| Formula | Symmetry | Theory | Remark | Result |
|---|---|---|---|---|
| ErNi2ScO5 | P21/c | r²SCAN+U | - | unit-cell volume (Z = 4) 384.1 Å³ |
| Ti2Ni | I4/mcm | r²SCAN+SOC | - | unit-cell volume (12 atoms) 176.3 Å³ |
| W2MoGe2Si4 | Imm2 | SevenNet-l3i5 (machine-learned potential) | - | conventional cell volume 256.7 Å³; number of atoms in the cell 18 |
| Cd2PbS2Te | Imm2 | TPSS | doubtful: it relaxed to a cell whose proportions differ from the given one's by over 8% | unit-cell volume 361.1 Å³; number of atoms in the cell 12 |
| α-bismuth oxide | P21/c | DFT-PBEsol | - | conventional cell volume 325.6 Å³; number of atoms in the cell 20; volume per atom 16.28 Å³ |
| Cs3Sb | P63/mmc | DFT-PBEsol | - | unit-cell volume 424.3 Å³; number of formula units Z 2; volume per atom 53.04 Å³ |
| Hg4Mg2SeTe5 | Cm | hybrid DFT (HSE06) | - | unit cell volume (24 atoms) 806.9 Å³ |
| TaTiSi2 | Cmmm | DFT-PBEsol | - | unit-cell volume (Z = 2) 119.6 Å³ |
| Au3Cu | Imm2 | DFT-PBEsol | - | unit cell volume 126.1 Å³; number of formula units Z 2 |
| Hf2Zr2Co2In5 | Pbam | DFT (r2SCAN) | - | cell volume (22 atoms) 436.0 Å³ |
| Au2In2SeS3 | Cm | hybrid DFT (HSE06) | - | cell volume V 443.4 Å³; number of formula units Z 2; volume per atom 27.71 Å³ |
| CsKAu2 | P4/mmm | PET-OMAD-S+D3(BJ) (machine-learned potential) | - | conventional cell volume 118.5 Å³; number of atoms in the cell 4; volume per atom 29.64 Å³ |